According to the Boltzmann equation for a metal (r2SCAN, scaled by Ziman's formula, with PBEsol's spin-orbit correction), PaPd12In3 (space group P4/mmm) has a r2SCAN Ziman electron-phonon resistivity at 77 K, SOC-corrected where applicable of 3.28 μΩ cm.